DFT results

We ran r2SCAN on ZrTi2O6 (P1, #1) (remark: signs depend on the cell's orientation) and found that its e21 coefficient is 0.00 C/m2, its e22 coefficient is 0.14 C/m2, its e23 coefficient is 0.02 C/m2, its e24 coefficient is 0.00 C/m2, its e25 coefficient is 0.28 C/m2 and its e26 coefficient is -0.21 C/m2.

When Ba8In8O19 (Cm, #8) is calculated with r2SCAN (remark: signs depend on the cell's orientation), the e11 coefficient is -0.05 C/m2, the e12 coefficient is -0.36 C/m2, the e13 coefficient is 0.02 C/m2, the e15 coefficient is 0.13 C/m2, the e24 coefficient is -0.25 C/m2 and the e26 coefficient is -0.21 C/m2.

We ran r2SCAN on Cu2AlBS4 (I-4, #82) (remark: signs depend on the cell's orientation) and found that its e14 coefficient is 0.11 C/m2, its e15 coefficient is -0.12 C/m2, its e31 coefficient is -0.14 C/m2 and its e36 coefficient is -0.02 C/m2.

When GaPO3Se (P1) is calculated with r2SCAN (remark: signs depend on the cell's orientation), the e11 coefficient is -0.04 C/m2, the e12 coefficient is -0.09 C/m2, the e13 coefficient is -0.13 C/m2, the e14 coefficient is 0.03 C/m2, the e15 coefficient is 0.03 C/m2 and the e16 coefficient is 0.03 C/m2.

We ran r2SCAN+U and HSE06 on Ti2VO4 (Fdd2, #43) (remark: signs depend on the cell's orientation) and found that its e15 coefficient is 0.10 C/m2, its e24 coefficient is 0.05 C/m2, its e31 coefficient is 0.24 C/m2, its e32 coefficient is 0.17 C/m2 and its e33 coefficient is 0.48 C/m2.

We ran r2SCAN on MgInAlF6 (P312, #149) (remark: signs depend on the cell's orientation) and found that its e14 coefficient is -0.01 C/m2 and its e22 coefficient is -0.23 C/m2.

When SrSi7P10 (P1, #1) is calculated with r2SCAN (remark: signs depend on the cell's orientation), the e21 coefficient is 0.04 C/m2, the e22 coefficient is 0.31 C/m2, the e23 coefficient is -0.04 C/m2, the e24 coefficient is 0.10 C/m2, the e25 coefficient is -0.02 C/m2 and the e26 coefficient is 0.24 C/m2.

We ran r2SCAN+U and HSE06 on NiScTeO6 (P42nm, #102) (remark: signs depend on the cell's orientation) and found that its e15 coefficient is -0.73 C/m2, its e31 coefficient is -0.51 C/m2 and its e33 coefficient is 0.14 C/m2.

When Ta2RuPtSn2 (I-42d, #122) is calculated with r2SCAN (remark: signs depend on the cell's orientation), the e14 coefficient is 0.81 C/m2 and the e36 coefficient is 0.88 C/m2.